DFT results

In4GaP2Sb3 (#160)
functional: SevenNet-l3i5+D3(BJ) (machine-learned potential)
C44: 13.96 GPa
Voigt-Reuss-Hill Poisson ratio ν_VRH: 0.334
empirically predicted hardness HV: 2.648 GPa
longitudinal sound velocity vl (polycrystalline): 3.635 km/s
polycrystalline shear wave velocity: 1.813 km/s
θD from elastic constants: 195.4 K

Fe2Bi3 (#167)
functional: r2SCAN
total DOS at the Fermi energy calculated with SOC: 0.56 per eV per atom

TaWAu (#129), (100) slab, 4.9 Å film
functional: r2SCAN
mean distance to the closest neighbouring atom: 2.613 Å
film thickness measured between the outermost atomic centers: 3.751 Å
minimum nearest-neighbour distance: 2.442 Å

CrO (Cccm), at 600 K
functional: r2SCAN+U
κph ∥ a: 21 W m⁻¹ K⁻¹
κph ∥ b: 21 W m⁻¹ K⁻¹
lattice thermal conductivity along [001]: 19 W m⁻¹ K⁻¹

ZnGa2GeN4 (I-42m), Zn vacancy
functional: r2SCAN with HSE06 band edges
PL band width W(300 K) for electron capture by the -1 state: 0.47 eV

VN(100) on a BaZrO3(100) substrate, fit 4
functional: r2SCAN+rVV10
remark: this method failed a lab check: work of separation
work of separation W_sep: 0.832 J/m2

HgTlCl (P4/nmm), (100) surface, 4.4 Å film
functional: r2SCAN+SOC
surface electron affinity (EA): 3.11 eV

Ta2OsIr2NiZn2 (C2)
functional: r2SCAN
remark: doubtful: it includes the strain energy of another functional's geometry
relative energy E_rel (reference: P-4m2 ordering): 10.39 meV atom⁻¹

KSr5Ru3Ta2O18 (#146)
functional: r2SCAN
D_calc: 6.42 g/cm^3
cohesive energy Ec: 5.79 eV/atom

BaScInTe4 (#82)
functional: r2SCAN+rVV10
magnetization M: 0.00 μ_B/atom

HfTaO3N (P21)
functional: r2SCAN
vib. free energy (50 K): 73 meV atom⁻¹
vib. free energy (100 K): 72 meV atom⁻¹
vib. free energy (200 K): 64 meV atom⁻¹
vib. free energy (298 K): 49 meV atom⁻¹
vib. free energy (600 K): -31 meV atom⁻¹
vib. free energy (1000 K): -191 meV atom⁻¹

BaIn8 (#139)
functional: r2SCAN
distance between nearest indium atoms: 3.06 Å
nearest-neighbour bond length d(Ba–In): 3.56 Å

Ba2BiFeO6 (#225), at 300 K
functional: r2SCAN+U
cubic anharmonic force as a percentage of the harmonic force at classical thermal displacements: 18
percent of heat-carrying phonon scattering due to four-phonon processes: 10
percent of lattice heat conduction due to interband phonon tunneling: 8

La3CoAl3Si2 (P-62m)
functional: r2SCAN
calculated energy band gap: 0.00 eV

Nb12Ga3Sn (#47)
functional: r2SCAN
intensity reflection coefficient at 450 nm: 54 %
intensity reflection coefficient at 550 nm: 58 %
intensity reflection coefficient at 633 nm: 59 %
intensity reflection coefficient at 650 nm: 58 %

RbYSeS (#160), (10-14) slab
functional: r2SCAN+rVV10
surface energy γ: 0.48 J/m2

V2Mn3Ga (#65)
functional: r2SCAN
shear modulus G: 76.7 GPa
E: 181 GPa
Poisson's ratio: 0.18
D_calc: 6.80 g/cm^3
K: 95.4 GPa
A^U: 0.77

Cs3Pu2Cl8 (#2)
functional: r2SCAN+rVV10
μ_Pu: 5.08 Bohr magnetons

tetragonal gamma-lithium aluminate
functional: r2SCANh
ΔEf: -2.98 eV/atom
lab value: formation enthalpy -1188.7 kJ/mol, or -3.0799 eV/atom (γ, 298.15 K, solution calorimetry)

YRh2B2C (I4/mmm), (001) surface, ending in B over 2 Rh
functional: r2SCAN
E_vac − EF: 5.58 eV

MnAu5Zn (P4/mmm)
functional: r2SCAN
total DOS at the Fermi energy calculated with SOC: 0.31 per eV per atom

Al4Sb3As (#215), aluminum 2p core state, reference: aluminium, in space group 225
functional: r2SCAN
EB measured from E_VBM: 72.87 eV
XPS chemical shift: 0.17 eV
initial-state contribution to the binding energy shift: -0.26 eV
final-state part of the XPS binding energy shift: 0.43 eV

Hf2Cr3Si (#166)
functional: r2SCAN
volume: 14.9 Å^3/atom

PtNiGe2Si2 (#166), +2.4% uniaxial strain along [0001]
functional: MACE-MPA-0 (machine-learned potential)
frequency of the lowest Γ-point optical mode (negative values denote imaginary frequencies): 31.31 cm⁻¹

4H-SiC channel with an a-P0.6Mg0.4O1.9 dielectric
functional: r2SCAN
remark: a learned potential made the glass
volumetric mass density of the gate dielectric: 2.247 g/cm^3
relative permittivity of the insulating film at optical frequencies: 2.120

aluminum vanadate (AlVO4) (#152)
functional: HSE06
calculated direct gap Eg^dir: 5.16 eV
D_calc: 2.34 g/cm^3
energy above the convex hull of competing phases: 9 meV atom⁻¹

CsSmCdSe3 (#63)
functional: r2SCAN+rVV10 shifted to the HSE06 gap
refractive index n along [100] at λ = 589 nm: 2.51
refractive index n along [010] at λ = 589 nm: 2.37
index of refraction along c at a wavelength of 589 nm: 2.52

Mo2Cr4Zn3C3 (#15)
functional: r2SCAN
volume: 11.8 Å^3/atom

Hf5ZrFe4 (P4/mmm)
functional: r2SCAN
plasma frequency ωp: 3.39 eV
rms Fermi velocity ⟨v_F²⟩^(1/2): 3.34 ×10⁵ m/s
figure of merit ρ0λ: 15.4 ×10⁻¹⁶ Ω m²
lowest plasma frequency ωp: 1.26 eV
Drude plasma energy (maximum over directions): 4.05 eV
resistivity–mean free path product along the best axis: 10.8 ×10⁻¹⁶ Ω m²

Zr6RhSn (#200)
functional: HSE06
ΔEf: -0.37 eV/atom

PbInSe2Br (#11)
functional: r2SCAN+rVV10
energy above the ground-state hull: 72 meV atom⁻¹
cohesive energy Ec: 3.25 eV/atom
D_calc: 6.09 g/cm^3
heat of formation with spin-orbit effects included: -0.679 eV/atom

NiIrSbO6 (#102)
functional: r2SCAN+U
me* (∥ ab): 1.6 m₀
electron effective mass along the c axis: 18 m₀